Simulation summary

Ag3Mo2F20 (P4/m) by r²SCAN+U → calculated least direct gap 0.61 eV
K2NaNb2O2(PO4)3 (Cc) by HSE → calculated least direct gap 3.13 eV
KY2CuS4 (Cmcm) by HSE → calculated least direct gap 2.08 eV
Ba3SrNb2O9 (P6_3/mmc) by HSE → calculated least direct gap 4.96 eV
NaMgH3 (Pm-3m) by HSE → calculated least direct gap 6.17 eV
LiCaAl3N4 (I4_1/a) by HSE → calculated least direct gap 4.55 eV
CuHf2Se4Br (P-3m1) by HSE06+D3 → calculated least direct gap 1.57 eV, density 7.29 g/cm³, energy above competing phases 50 meV/atom
Na4AgVCl8 (Cmmm) by r²SCAN+rVV10 → calculated least direct gap 1.00 eV
Zn2BeSe3 (Imm2) by HSE → calculated least direct gap 3.03 eV, density 4.98 g/cm³, energy above competing phases 19 meV/atom
CdCl2-type CdBr2 by HSE06+D3 → calculated least direct gap 4.25 eV, density 5.30 g/cm³; vs measured: band gap 4.5 eV, density 5.19 g/cm³ (298 K)
HgICl (Pmc2_1) by HSE → calculated least direct gap 2.29 eV
Tl2Pt3Se4 (P2/m) by HSE → calculated least direct gap 0.83 eV